r2SCAN+rVV10 run on tetragonal Sr3Ti2O7(001) on top of rhombohedral SbI3(01-12) finished: work of separation = 0.29 J m⁻², shortest interatomic distance across the interface = 3.34 Å, interface dipole = -0.64 eV